Computed values

r²SCAN predicts that InNbTeO5(TeO3) (Pca21, no. 29) (T = 600 K) has a lattice thermal conductivity (a) of 1.3 W/(m K), a lattice thermal conductivity (b) of 0.76 W/(m K) and a lattice thermal conductivity (c) of 1.6 W/(m K). r2SCAN+rVV10 gives SnTeSe (C2/m, no. 12) a gap slope with pressure of -7.5 meV/GPa, a computed gap slope with log volume of 0.17 eV, a computed least direct gap slope with log volume of 0.17 eV and a hydrostatic bulk modulus of 22.3 GPa. r²SCAN predicts that La4O4Se2S (Amm2, no. 38) has a mean longitudinal polar phonon of 39 meV. r2SCAN+SOC gives KPd2O3 (R-3m, no. 166) (remark: The undoped crystal's own electrons and holes change the coefficient by 10 μV/K or more up to 10¹⁹ per cm³ at 600 K and up to 10²⁰ at 900 K, and the second set's often at heavier doping and lower temperature too. Those values hang on the gap, and on giving electrons and holes the same relaxation time. r2SCAN usually makes a gap too narrow. HSE06 gives these bands a gap of 1.71 eV) a undoped conductivity over relaxation time (300 K) of 0.00030 ×10¹⁸ per Ω m s, a undoped conductivity over relaxation time (600 K) of 0.094 ×10¹⁸ per Ω m s and a undoped conductivity over relaxation time (900 K) of 0.71 ×10¹⁸ per Ω m s. HSE06 predicts that the (011) surface of CuInTeS (I212121) (ending in Te over In, from the bulk band edges) has a surface electron affinity of 4.35 eV. r2SCAN+SOC predicts that ordered In0.5Al0.5Se (C2/c, no. 15) (remark: The undoped crystal's own electrons and holes change the coefficient by 10 μV/K or more up to 10¹⁸ per cm³ at 600 K and up to 10¹⁹ at 900 K, and the second set's often at heavier doping and lower temperature too. Those values, of which some even have their sign reversed, hang on the gap, and on giving electrons and holes the same relaxation time. r2SCAN usually makes a gap too narrow. HSE06 gives these bands a gap of 0.56 eV) has a undoped Seebeck coefficient (third, 300 K) of 158 μV/K, a undoped Seebeck coefficient (third, 600 K) of 121 μV/K and a undoped Seebeck coefficient (third, 900 K) of 105 μV/K. r2SCAN with HSE06 band edges predicts that lithium replacing calcium (Li_Ca) in CaZnO2 (Pna21, no. 33) (remark: further charges may be stable) has a zero phonon line (electron capture at charge 0) of 2.85 eV, a relaxation energy (electron capture at charge 0) of 0.67 eV, a mean phonon energy (electron capture at charge 0) of 60 meV, a lower bound on the Huang Rhys factor (electron capture at charge 0) of 11.1, a classical barrier to nonradiative capture (electron capture at charge 0) of 1.78 eV and an emission peak if radiative (electron capture at charge 0) of 2.18 eV. r2SCAN+rVV10 gives a Ta2O5 (110) [C2/c]/MoO3 (100) [Pnma] junction a work of separation of 0.378 J/m², a shortest distance across of 2.24 Å and an interface dipole of 0.301 eV.